According to DFT (PBEsol), monoclinic Al2Ge2O7 [C2/c, No. 15] has a density of 4.07 g/cm³ and an energy above competing phases of 48 meV/atom. At the r2SCAN meta-GGA level, TiTa5 [P21/m] shows a width of hyperbolic range of 0.00 eV and a mean interband ε2 from 800 to 2500 nm of 32.